- Sr2MnMoO6 in P21/c: r²SCAN+U conventional cell volume 257.0 Å³, number of atoms in the cell 20, volume per atom 12.85 Å³
- CeAmPo6 in Amm2: r²SCAN+rVV10 conventional cell volume (Z = 2) 549.3 Å³
- niobium tetrabromide in C2/m: PBE+D3(BJ) conventional cell volume 574.1 Å³, number of atoms in the cell 20
- orthorhombic α-copper thiocyanate: vdW-DF-cx conventional cell volume (32 atoms) 509.8 Å³
- MgRhF6 in P312: r2SCAN conventional cell volume 92.88 Å³, number of formula units Z 1
- VMoIr6 in Fm-3m: PET-OMAD-S (machine-learned potential) conventional cell volume 446.2 Å³, number of atoms in the cell 32, volume per atom 13.95 Å³
- SrAs2P in C2/m: r²SCAN+rVV10 conventional cell volume (16 atoms) 384.0 Å³
- Y2SnI2 in R-3m: optB86b-vdW conventional cell volume (hexagonal axes, Z = 3) 516.0 Å³
- LaAuO in P4/nmm: PBEsol conventional cell volume (6 atoms) 119.4 Å³
- Co2TaAl in P4/mmm: r2SCAN conventional cell volume (4 atoms) 52.76 Å³
- GaAl6BP8 in P-42m: PET-OMAD-S (machine-learned potential) conventional cell volume (Z = 1) 306.2 Å³
- Gd2Au2GaP in P-6m2: PBEsol conventional cell volume 123.1 Å³, number of atoms in the cell 6
- La3Cu4Sn4 in Immm: r2SCAN conventional cell volume (22 atoms) 504.0 Å³
- AlGeSe in R-3m: vdW-DF-cx conventional cell volume (hexagonal axes, 18 atoms) 436.3 Å³
- zirconium diselenide in P21/m: AM05 conventional cell volume 136.0 Å³, number of formula units Z 2, volume per atom 22.67 Å³
- ZrS5 in Cmcm: r²SCAN+D4 conventional cell volume 542.6 Å³, number of atoms in the cell 24
- NbRuB in Pmma: r2SCAN conventional cell volume (18 atoms) 218.9 Å³, volume per atom 12.16 Å³
- La3Zn2 in Immm: PET-OMat-S (machine-learned potential) conventional cell volume 285.3 Å³, number of atoms in the cell 10
- ErPtSb in F-43m: PBEsol conventional cell volume 277.3 Å³, number of formula units Z 4
- Pb2TiSnO6 in P4/mmm: r2SCAN conventional cell volume 129.3 Å³, number of atoms in the cell 10, volume per atom 12.93 Å³
- filled skutterudite CaOs4Sb12 in Im-3: MACE-MPA-0 (machine-learned potential) conventional cell volume (34 atoms) 826.9 Å³
- LiMn3Cr2O8 in P1: r²SCAN+U conventional cell volume 146.7 Å³, number of atoms in the cell 14
- CuAu6In2 in P42/mnm: r2SCAN conventional cell volume (Z = 2) 317.3 Å³, volume per atom 17.63 Å³
- Au2PbP2 in Cmcm: PBE conventional cell volume (Z = 4) 436.1 Å³
- CrWS4 in P-6m2: r²SCAN+rVV10 conventional cell volume 105.7 Å³, number of atoms in the cell 6
- CaZn5Te6 in P-31m: AM05 conventional cell volume (Z = 1) 296.9 Å³
- beta-cristobalite SiO2 in I-42d: PBE conventional cell volume 187.7 Å³, number of atoms in the cell 12, volume per atom 15.64 Å³
- NpRuZn in Imma: PBE conventional cell volume (Z = 4) 205.2 Å³
- Fe3Cu2 in P-3m1: EAM (force field) conventional cell volume 69.87 Å³, number of atoms in the cell 5
- Ba3SrNb2O9 in P-3m1: HSE06 conventional cell volume (Z = 1) 234.5 Å³, volume per atom 15.63 Å³
- Li2NaPb in Fm-3m: PET-OMat-S (machine-learned potential) conventional cell volume 346.9 Å³, number of formula units Z 4
- Zr3NbSb2As2 in P-6m2: SevenNet-0 (machine-learned potential) conventional cell volume (Z = 2) 349.5 Å³